DFT results

Crystal & Space group & Theory & Result \\
\hline
Co2In2SnSb & R3m, no. 160 & MACE-MPA-0 (machine-learned potential) & conventional cell volume (hexagonal axes) 353.8 Å³; number of formula units Z 3 \\
CoNi2Pd2 & R3m, no. 160 & PET-OMat-S (machine-learned potential) & unit cell volume (hexagonal axes, Z = 3) 192.3 Å³ \\
KHI2 & P6_3/mmc, no. 194 & PET-OMat-S+D3(BJ) (machine-learned potential) & volume of the unit cell (8 atoms) 355.9 Å³ \\
Sc3HfSn2N2 & P3m1 & BEEF-vdW & volume of the conventional unit cell (Z = 1) 136.9 Å³; volume per atom 17.11 Å³ \\
Hf2Ru & P-3m1, no. 164 & HSE06 & volume of the unit cell (Z = 2) 110.2 Å³; volume per atom 18.36 Å³ \\
PtSeBr2 & P2_1/m, no. 11 & rev-vdW-DF2 & volume of the conventional unit cell 204.4 Å³; number of atoms in the cell 8 \\
In4P2AsSb & P3m1, no. 156 & r2SCAN & cell volume V 229.6 Å³; number of formula units Z 1 \\
Ti2NbGa3 & Cmmm, no. 65 & r2SCAN & volume of the unit cell (12 atoms) 188.3 Å³ \\